* CrCoIr6 (P-6m2, No. 187): r²SCAN interband ε2 at 3 eV 28, interband ε2 at 5 eV 9.3
* ScPtGaGe (C2/m, No. 12): r²SCAN Ga 4p electron count per atom (filled states) 2.3, DOS-weighted average of E − EF over occupied Ga 4p states -4.09 eV, Ge 4s electron count per atom (filled states) 1.4, DOS-weighted average of E − EF over occupied Ge 4s states -9.71 eV, Ge 4p electron count per atom (filled states) 2.9, DOS-weighted average of E − EF over occupied Ge 4p states -4.46 eV
* rock-salt thorium monocarbide (Fm-3m, No. 225): r²SCAN interband ε2 at 3 eV 5.2, interband ε2 at 5 eV 8.7
* μ-Nb6Fe7 (R-3m): r²SCAN atomic volume 14.5 Å^3/atom
* Ti4GePN2 (P-6m2): r²SCAN reflectivity (450 nm) 53 %, reflectivity (550 nm) 55 %, reflectivity (633 nm) 58 %, reflectivity (650 nm) 58 %
* Sr2NiNbO6 (I4/m, No. 87): r2SCAN+U interband ε2 at 0.5 eV 4.1, interband ε2 at 0.75 eV 5.7, interband ε2 at 1 eV 3.7, interband ε2 at 1.25 eV 2.7, interband ε2 at 1.5 eV 3.4, interband ε2 at 2 eV 1.9
* Sb4(P2Se6)3 (P21/c), (001) surface, ending in Se over Se, from the bulk band edges: HSE06 E_vac − E_CBM 4.01 eV
* Cu2O3 (Fdd2, orthorhombic), Ho dopant on a Cu site: r2SCAN with HSE06 band edges (remark: 4f levels left out) (0/+) donor level above the valence band 0.96 eV, (0/+) donor level below the conduction band 0.58 eV
* AlAsSe3 (C2/m, No. 12), point defect Al_As^{0}, 30-atom supercell, referenced to the pure elements: r2SCAN+D3(BJ) E_f -1.64 eV
* NaTmS2 (R-3m, No. 166): r²SCAN Fröhlich polaron constant α of conduction electrons 1.87, conduction-band polaron binding energy 73 meV, electron polaron mass 0.80 m₀, hole Fröhlich coupling constant 2.24, Eb (hole polaron) 87 meV, polaron effective mass mp* (holes) 1.5 m₀
* MoMn4SiC (Cmc21, No. 36): r²SCAN Bader partial charge averaged over Mo sites 0.35 e, Bader partial charge averaged over Mn sites 0.44 e, Bader partial charge averaged over Si sites -0.64 e, Bader partial charge averaged over C sites -1.48 e
* IrZn2Ge (0001) surface (P63/mmc, No. 194), t_film = 16.4 Å: rev-vdW-DF2 D(E) averaged from about 0.2 eV below to about 0.2 eV above EF 0.213 states/eV per atom